{"formula": "La2NiPd4Ga3", "sg": "P-4m2", "xc": "r2SCAN", "shortest Pd–Ga bond length [angstrom]": 2.51, "shortest Ni–Pd bond length [angstrom]": 2.55, "shortest La–Pd bond length [angstrom]": 3.21}
{"formula": "RbAgRuBr₆", "sg": "C2", "xc": "r2SCAN+rVV10", "shortest Ru–Br bond length [angstrom]": 2.47, "shortest Ag–Br bond length [angstrom]": 2.76, "shortest Rb–Br bond length [angstrom]": 3.33}
{"formula": "Ba₂ZnTe₂F₂", "sg": "P-4m2", "xc": "r2SCAN+rVV10", "shortest Ba–F bond length [angstrom]": 2.65, "shortest Zn–Te bond length [angstrom]": 2.68}
{"formula": "HfNb2C3", "sg": "P-3m1", "xc": "r2SCAN", "shortest Nb–C bond length [angstrom]": 2.24, "shortest Hf–C bond length [angstrom]": 2.29}
{"formula": "CaMg₁₁Al", "sg": "C2/m", "xc": "r2SCAN", "shortest Mg–Al bond length [angstrom]": 2.91, "Mg–Mg nearest-neighbor distance [angstrom]": 2.91, "shortest Ca–Mg bond length [angstrom]": 3.62}
{"formula": "Sr₂ScRhO₅", "sg": "Cmc2₁", "xc": "r2SCAN", "shortest Sc–O bond length [angstrom]": 1.95, "shortest Rh–O bond length [angstrom]": 2.08, "shortest Sr–O bond length [angstrom]": 2.37}
{"formula": "Ca₂RhC₂", "sg": "P-3m1", "xc": "r2SCAN", "C–C nearest-neighbor distance [angstrom]": 1.30, "shortest Rh–C bond length [angstrom]": 2.01, "shortest Ca–C bond length [angstrom]": 2.66}
{"formula": "CoPt4Zn", "sg": "P4/mmm", "xc": "r2SCAN", "shortest Co–Pt bond length [angstrom]": 2.62, "shortest Pt–Zn bond length [angstrom]": 2.65}
{"formula": "strontium orthostannate", "sg": "P4₂/ncm", "xc": "r2SCAN", "shortest Sn–O bond length [angstrom]": 2.04, "shortest Sr–O bond length [angstrom]": 2.41}
{"formula": "Mg3Sc4Se8", "sg": "C2/m", "xc": "r2SCAN", "shortest Mg–Se bond length [angstrom]": 2.70, "shortest Sc–Se bond length [angstrom]": 2.71}
{"formula": "HfMnPt₂", "sg": "P4/mmm", "xc": "r2SCAN", "shortest Mn–Pt bond length [angstrom]": 2.78, "shortest Hf–Pt bond length [angstrom]": 2.82}
{"formula": "Tl₂SrCaF₆", "sg": "P2₁/c", "xc": "r2SCAN", "shortest Ca–F bond length [angstrom]": 2.25, "shortest Sr–F bond length [angstrom]": 2.40, "shortest Tl–F bond length [angstrom]": 2.76}
{"formula": "MnIn₂OsO₈", "sg": "Cmmm", "xc": "r2SCAN+U", "shortest Mn–O bond length [angstrom]": 1.87, "shortest Os–O bond length [angstrom]": 1.87, "shortest In–O bond length [angstrom]": 2.09}
{"formula": "orthorhombic AgSCN", "sg": "Pnnm", "xc": "r2SCAN", "shortest C–N bond length [angstrom]": 1.17, "shortest C–S bond length [angstrom]": 1.65, "shortest Ag–N bond length [angstrom]": 2.19}
{"formula": "AgOsOCl₄", "sg": "P-1", "xc": "r2SCAN+rVV10", "shortest Os–O bond length [angstrom]": 1.81, "shortest Os–Cl bond length [angstrom]": 2.33, "shortest Ag–Cl bond length [angstrom]": 2.60}
{"formula": "YTiAsO", "sg": "P4/nmm", "xc": "r2SCAN", "shortest Y–O bond length [angstrom]": 2.26, "shortest Ti–As bond length [angstrom]": 2.55}
{"formula": "Pt₉ZnGa₂", "sg": "P4/mmm", "xc": "r2SCAN", "shortest Pt–Ga bond length [angstrom]": 2.75, "Pt–Pt nearest-neighbor distance [angstrom]": 2.76, "shortest Pt–Zn bond length [angstrom]": 2.76}
{"formula": "Li₁₂Mo₅O₁₇", "sg": "P-1", "xc": "r2SCAN+U", "shortest Mo–O bond length [angstrom]": 1.80, "shortest Li–O bond length [angstrom]": 1.92}
{"formula": "LaAuGa2Al4", "sg": "P4/mmm", "xc": "r2SCAN", "Ga–Ga nearest-neighbor distance [angstrom]": 2.44, "shortest Au–Al bond length [angstrom]": 2.61, "shortest Ga–Al bond length [angstrom]": 2.61, "shortest La–Ga bond length [angstrom]": 3.32}
{"formula": "Cs₅Se₂I", "sg": "I4/mcm", "xc": "r2SCAN+rVV10", "shortest Cs–Se bond length [angstrom]": 3.42, "shortest Cs–I bond length [angstrom]": 3.76}
{"formula": "YNiSn₄", "sg": "Cmmm", "xc": "r2SCAN", "shortest Ni–Sn bond length [angstrom]": 2.64, "Sn–Sn nearest-neighbor distance [angstrom]": 2.95, "shortest Y–Sn bond length [angstrom]": 3.19}
{"formula": "Ag3Zn12Al", "sg": "P4/mmm", "xc": "r2SCAN", "shortest Ag–Zn bond length [angstrom]": 2.74, "shortest Zn–Al bond length [angstrom]": 2.74, "Zn–Zn nearest-neighbor distance [angstrom]": 2.74}
{"formula": "rhodium tetrafluoride", "sg": "P2₁/c", "xc": "r2SCAN+rVV10", "shortest Rh–F bond length [angstrom]": 1.85}
{"formula": "Ag₆Zn₆In", "sg": "P6/mmm", "xc": "r2SCAN", "Zn–Zn nearest-neighbor distance [angstrom]": 2.57, "Ag–Ag nearest-neighbor distance [angstrom]": 2.71, "shortest Ag–Zn bond length [angstrom]": 2.75, "shortest Ag–In bond length [angstrom]": 2.96}